First-principles data

gallium monoxide (GaO) in Imm2 was studied in self-consistent phonons (a learned potential corrected by r2SCAN+rVV10, on DFT's structure as the potential relaxed it when warm), where its anharmonicity measure σ^A at 600 K without zero-point motion (SCPH, r2SCAN-corrected potential) equals 0.28, its SCPH static frequency of the lowest cell-doubling phonon at 600 K with an r2SCAN-corrected MLIP equals 18 1/cm, its lowest static optical phonon frequency at Γ (SCPH, r²SCAN-corrected potential, 600 K) equals 144 1/cm, its SCPH static frequency of the lowest Γ-point optical mode (if polar) at 600 K with an r2SCAN-corrected MLIP equals 144 1/cm, its lowest static phonon frequency in the supercell at 600 K (SCPH, r2SCAN-corrected potential) equals 18 1/cm and its vibrational entropy at 600 K from SCPH with an r2SCAN-corrected machine-learning potential equals 71.8 J/(mol K).